First-principles data

| Compound | Space group | Method | Cell volume (11 atoms) [Å³] | Volume per atom [Å³] |
|---|---|---|---|---|
| Ga₅Sb₃Se₃ | Pmm2 | DFT (LDA) | 295.4 | 26.85 |